Computed values

Crystal  Symmetry  System  Theory  Remark  Result
amorphous Sc₂O₃  -  interstitial Ag atom (Agᵢ), site-averaged  hybrid DFT (HSE06)  this method failed its lab check; a learned potential made the glass  transition level above valence band (0/-1) 3.86 eV; transition level below conduction band (0/-1) 1.62 eV; transition level above valence band (+3/+1) 1.25 eV; transition level below conduction band (+3/+1) 4.24 eV; transition level above valence band (+1/-1) 4.09 eV; transition level below conduction band (+1/-1) 1.40 eV
dolomite CaMg(CO3)2  R-3  -  DFT (r2SCAN)  -  rms displacement along one axis (Ca, 0 K) 5.0 pm; rms displacement along one axis (Ca, 300 K) 8.9 pm
trigonal AgAuTa₂S₄  P3̄m1, trigonal  -  DFT (r2SCAN)  -  interband onset 0.70 eV; sunlight absorbed by an opaque piece 61 %; daylight through a 10 nm film 32 %; width of hyperbolic range 0.00 eV; mean interband ε2 from 800 to 2500 nm 7.1
Nb2PtAl3  Cmmm  -  hybrid DFT (HSE06)  -  lowest optical phonon at the zone centre (negative if imaginary) 65.13 cm⁻¹
orthorhombic Mn₃SiN  Cmcm, orthorhombic  -  r²SCAN + spin-orbit coupling  -  magnetic anisotropy constant 0.86 MJ/m³; magnetic anisotropy energy 0.10 meV per magnetic atom
orthorhombic Cs₂MnSnTe₄  Fddd, orthorhombic  -  r²SCAN+rVV10  -  field gradient Vzz (Cs) 3.69 ×10²¹ V/m²; field gradient's asymmetry (Cs) 0.97; quadrupole coupling size (Cs) 0.306 MHz; highest NQR line (Cs) 0.059 MHz; field gradient Vzz (Mn) -0.72 ×10²¹ V/m²; field gradient's asymmetry (Mn) 0.40
Co4Ga13  C2/m  -  DFT (r2SCAN)  -  density 7.79 g/cm³; energy above competing phases 82 meV/atom; cohesive energy 3.38 eV/atom; states at Fermi level 0.28 per eV per atom
triclinic C₄₀H₃₄N₄  P1̄, triclinic  -  hybrid DFT (HSE06)  -  calculated band gap 1.84 eV
tetragonal Ti₄CuZn  P4/mmm, tetragonal  -  DFT (PBEsol)  -  bulk modulus 129 GPa
tetragonal ZrRh₅As  P4/mmm, tetragonal  -  DFT (r2SCAN)  -  wavelength (dip in reflectance) 630 nm; reflectance (dip in reflectance) 51 %
Cd2Al2Te5  C2  (12-3) surface  r²SCAN+rVV10  -  surface energy 0.48 J/m²
hexagonal CsSb₄O₆Cl  P6/mmm, hexagonal  -  r²SCAN+rVV10 shifted to the HSE06 gap  -  refractive index at 589 nm (across c) 2.03; refractive index at 589 nm (along c) 1.88
Au2GeSb  R-3m  -  DFT (r2SCAN)  -  electrons per atom (filled shells, Au 5d) 9.6; band centre from the Fermi level (filled shells, Au 5d) -4.94 eV; electrons per atom (filled shells, Ge 4s) 1.7; band centre from the Fermi level (filled shells, Ge 4s) -8.33 eV; electrons per atom (filled shells, Ge 4p) 2.8; band centre from the Fermi level (filled shells, Ge 4p) -3.62 eV
triclinic C₁₄H₁₈N₄O₄S₂  P1̄, triclinic  -  r²SCAN+rVV10  -  formation energy -0.10 eV per atom
amorphous germanium-antimony-tellurium (13 at.% Ge, 8 at.% Sb and 79 at.% Te)  -  -  r²SCAN+rVV10  a learned potential made the glass  density 5.60 g/cm³
cubic Zn₄B₆O₁₃  I4̄3m, cubic  O vacancy defect (VO), on the 24g position, fractional coordinates 0.14, 0.14, 0.42  r²SCAN with HSE06 band edges  further charges may be stable  zero phonon line (hole capture at charge 0) 3.43 eV; relaxation energy (hole capture at charge 0) 1.87 eV; mean phonon energy (hole capture at charge 0) 77 meV; lower bound on the Huang Rhys factor (hole capture at charge 0) 24.2; classical barrier to nonradiative capture (hole capture at charge 0) 0.32 eV; emission peak if radiative (hole capture at charge 0) 1.55 eV
orthorhombic CoNi₅Pd₂  Immm, orthorhombic  -  DFT (r2SCAN)  -  volume 11.9 Å³ per atom
FeB-type YNi  Pnma, orthorhombic  -  r²SCAN+DMFT at 600 K with a fixed double counting, paramagnetic  -  paramagnet's gap by DMFT 0.0 eV; mass enhancement by DMFT 1.07; electronic heat capacity coefficient γ by DMFT, per formula unit 3.9 mJ/(mol K²); largest instantaneous local moment along one axis by DMFT 0.97 μB; paramagnet's largest lasting local moment along one axis by DMFT 0.03 μB
triclinic ordered In₀.₅Ga₁.₅O₃  P1̄, triclinic  -  DFT (r2SCAN)  -  rms displacement at 298 K (O, a) 0.070 Å; rms displacement at 298 K (O, b) 0.080 Å; rms displacement at 298 K (O, c) 0.076 Å
O3-NaRhO₂  -  Rh antisite on the Na site (RhNa)  hybrid DFT (HSE06)  -  transition level above valence band (+1/0) 1.08 eV; transition level below conduction band (+1/0) 2.14 eV
triclinic C₁₄H₁₄Cl₂N₂OZn  P1̄, triclinic  -  r²SCAN+rVV10 shifted to the HSE06 gap  -  refractive index at 589 nm (at 23° from a) 1.61; refractive index at 589 nm (at 44° from c) 1.91; refractive index at 589 nm (at 38° from b) 2.50
tetragonal ordered Mg₀.₂Cd₀.₈S  I4̄, tetragonal  Mg vacancy defect (VMg)  hybrid DFT (HSE06)  -  transition level above valence band (+2/0) 0.85 eV; transition level below conduction band (+2/0) 1.73 eV; transition level above valence band (0/-2) 1.29 eV; transition level below conduction band (0/-2) 1.29 eV
tetragonal CaBi₂O₆  P4₂/mnm, tetragonal  -  DFT (r2SCAN)  -  mean phonon frequency 317 cm-1; Debye temperature of the mean phonon frequency 609 K; widest phonon gap 50 cm-1; zero point energy 59.0 meV/atom; isochoric specific heat at 298 K 0.324 J/(g K)
monoclinic Sr₃P₃N₇  P2/c, monoclinic  for T = 600 K  DFT (r2SCAN)  -  lattice thermal conductivity 2.7 W/(m K); isotopically pure lattice thermal conductivity 2.7 W/(m K); lattice thermal conductivity in 100 nm grains 2.2 W/(m K); lattice thermal diffusivity 1.0 mm²/s; isochoric heat capacity 2.66 MJ/(m³ K); heat capacity weighted anharmonic linewidth percent of frequency 2.8